Al2CuNi3 (P3m1), +1.2% biaxial strain in the (11-20) plane by DFT-r2SCAN -> lattice constant a 2.653 Å, unit-cell parameter c 11.92 Å, density 6.781 g/cc, average nearest-neighbor distance ⟨dNN⟩ 2.464 Å, minimum first-shell distance around Ni 2.446 Å, largest Ni–ligand distance in the first coordination shell 2.653 Å